Calculated properties

Q: What does the study of a defect (r²SCAN+rVV10, against HSE06's band edges) give for the H interstitial in cubic ReSeS (F-43m, cubic)?
A: The defect formation energy at mid-gap under the most favorable growth conditions is 2.26 eV.

Q: What does PBE+D3(BJ) give for a 2D sheet of orthorhombic cerium lanthanum telluride (CeLaTe6) (Amm2, orthorhombic) (2 monolayers)?
A: The largest atomic spin magnetic moment is 0.563 Bohr magnetons.